ZnTaSb2 in #160 was studied in DFT (PBEsol), where its unit-cell volume (hexagonal axes) equals 347.3 Å³ and its number of atoms in the cell equals 12.

Within DFT (PBE), AgNiF6 in #2 is found to have a unit cell volume of 106.3 Å³ and a number of atoms in the cell of 8.

TiW in P4/mmm was studied in DFT (PBE), where its volume of the conventional unit cell (Z = 1) equals 33.06 Å³ and its volume per atom equals 16.53 Å³.

Within optB88-vdW, L21 Ni2TiIn is found to have a unit-cell volume of 228.3 Å³ and a number of formula units Z of 4.

NbRuS4 in Pnma was studied in r2SCAN+rVV10, where its conventional cell volume equals 412.8 Å³, its number of formula units Z equals 4 and its volume per atom equals 17.20 Å³.

GdZnGaGe2 in #156 was studied in DFT (r2SCAN), where its unit cell volume equals 104.1 Å³, its number of formula units Z equals 1 and its volume per atom equals 20.83 Å³.

Within PET-MAD-S 1.6 (machine-learned potential), β-nickel monoaluminide is found to have a unit cell volume (Z = 1) of 23.47 Å³.

Within r2SCAN+rVV10, Fe2O3(OH) in #26 is found to have a cell volume (14 atoms) of 128.7 Å³.

Within r2SCAN+rVV10, cesium strontium iodide in #63 is found to have a unit cell volume (Z = 4) of 929.8 Å³.

Within DFT (LDA), WC-type molybdenum mononitride is found to have a cell volume (2 atoms) of 19.62 Å³.

TaVN2 in #187 was studied in DFT (PBE), where its cell volume V (Z = 1) equals 39.57 Å³.

Ir2Zn3 in P-3m1 was studied in optB88-vdW, where its unit cell volume (5 atoms) equals 80.85 Å³.

Al5B2P2As5 in #160 was studied in hybrid DFT (HSE06), where its unit cell volume (hexagonal axes) equals 821.4 Å³ and its number of atoms in the cell equals 42.

Rb2TiF6 in P-3m1 was studied in PET-OMat-S (machine-learned potential), where its unit cell volume (9 atoms) equals 155.1 Å³.

Within r2SCAN+D3(BJ), BiSbSe3 in #31 is found to have a unit cell volume of 562.9 Å³ and a number of atoms in the cell of 20.

SrBaPCl in P3m1 was studied in DFT (PBEsol), where its cell volume (4 atoms) equals 140.4 Å³.

Within DFT (r2SCAN), Ac2AgPuO8 in #2 is found to have a unit cell volume of 189.6 Å³ and a number of formula units Z of 1.

AgAc2O4 in #139 was studied in DFT (r2SCAN), where its cell volume equals 232.7 Å³ and its number of formula units Z equals 2.

Within DFT (r2SCAN), MoRh6Zn in #123 is found to have a conventional cell volume of 110.9 Å³ and a number of atoms in the cell of 8.

Within DFT (PBEsol), rock salt magnesium sulphide is found to have a unit cell volume (Z = 4) of 139.2 Å³ and a volume per atom of 17.40 Å³.

Within DFT (PBEsol), MgPb5Se3Te3 in #156 is found to have a unit cell volume (12 atoms) of 457.1 Å³.

Within rigid-ion Morse (force field), CaZn3O4 in #6 is found to have a volume of the unit cell (Z = 1) of 104.8 Å³.

Nb3Sb in Pm-3n was studied in DFT (PBEsol), where its conventional cell volume (Z = 2) equals 143.7 Å³.

Mg4Te3Se in #221 was studied in hybrid DFT (HSE06), where its unit cell volume equals 197.3 Å³ and its number of atoms in the cell equals 8.

Within r2SCANh, Ti2ON2 in Iba2 is found to have a unit cell volume of 831.2 Å³, a number of formula units Z of 16 and a volume per atom of 10.39 Å³.

CsPbSb in #186 was studied in TPSS, where its unit cell volume (Z = 2) equals 267.8 Å³.

Within DFT (PBEsol), Ba4Ir2CuAu in #6 is found to have a cell volume (Z = 1) of 281.5 Å³.

AgBa2O3 in #71 was studied in hybrid DFT (HSE06), where its cell volume (Z = 2) equals 217.3 Å³.

Within DFT (PBEsol), SrScS2Cl in #12 is found to have a volume of the conventional unit cell of 502.5 Å³ and a number of atoms in the cell of 20.

V2Ru in #63 was studied in SevenNet-0 (machine-learned potential), where its volume of the unit cell equals 163.1 Å³ and its number of formula units Z equals 4.

Within rigid-ion Morse (force field), BaSrAl4O8 in #1 is found to have a volume of the conventional unit cell of 194.5 Å³, a number of atoms in the cell of 14 and a volume per atom of 13.89 Å³.

lead hafnate in #161 was studied in DFT (r2SCAN), where its unit cell volume (hexagonal axes) equals 426.3 Å³ and its number of atoms in the cell equals 30.